Computed values

crystal  symmetry  method  result
ZnMgTe2  Pmc21  hybrid DFT (HSE06)  volume of the unit cell 250.9 Å³; number of atoms in the cell 8
Al3AgAs2Se2  P-4m2  DFT (r2SCAN)  cell volume V (Z = 1) 189.9 Å³